Task: estimate the r2SCAN+rVV10 result for monoclinic ordered NaBr0.5Cl2.5 in C2/m.
Answer: volume 26.8 Å^3/atom

Task: estimate the r2SCANh result for trigonal ordered LiRhSe1.5S0.5 in P3m1.
Answer: formation energy from the elements -0.96 eV/atom

Q: What does DFT (PBE) give for Ti4SiTe2 in I4/mcm?
A: The net magnetization is 0.00 μ_B/atom.

Q: What does DFT (PBEsol) give for cubic Sr6SnPbO2 in Fm-3m?
A: The formation energy from the elements is -1.56 eV/atom.

Task: estimate the DFT (PBEsol) result for N substituting for O (next to 3 Mg and 3 Zn) in Mg2ZnO3 in P-3m1 (under +3% of biaxial strain in the (0001) plane ({111} on the underlying cubic axes), 1 in 12) (remark: doubtful).
Answer: highest spin moment of any atom 0.433 μB

Task: estimate the r2SCAN, of the electrons alone, at long wavelengths result for triclinic Tl2SiSe3 in P-1.
Answer: Δn 0.290 and optical index n 2.740

Q: What does r2SCAN meta-GGA give for orthorhombic LiPdSb in Cmcm?
A: The net magnetization is 0.00 μ_B/atom.

Q: What does r2SCAN meta-GGA give for trigonal ordered Zn0.5Hg0.5S0.5Te0.375Se0.125 in P3m1 (remark: doubtful: it includes the strain energy of another functional's geometry)?
A: The excess enthalpy over a mechanical mixture of P3m1 ZnHgSSe and P3m1 ZnHgSTe is 1.537 meV per atom.

Task: estimate the WC result for Cd2BeSeTe2 in I-4m2.
Answer: calculated energy band gap 0.92 eV

Task: estimate the the Bethe-Salpeter equation (on r2SCAN's bands) result for tetragonal Rb3YCl6 in P42/m.
Answer: BSE binding energy of the lowest singlet exciton 1.882 eV, E(first bright exciton) − E(S1) 263 meV, energy spacing from the lowest singlet exciton (S1) to the first nondark one 168 meV, first bright exciton's total oscillator strength 0.39 per nm³, polarization-maximized oscillator strength of the lowest bright excitonic transition 1.2 per nm³ and E(S1) − E(T1) 190.2 meV

Q: What does r2SCAN meta-GGA give for NiPd2Be2 in I4/mmm?
A: The density is 8.80 g/cm^3, the cohesive energy (E_coh) is 4.55 eV/atom and the N(EF) is 0.32 per eV per atom.

Task: estimate the r2SCAN meta-GGA result for half-Heusler MgNiSb in F-43m.
Answer: transport spin polarisation Pt (negative for minority spin) 0.0 %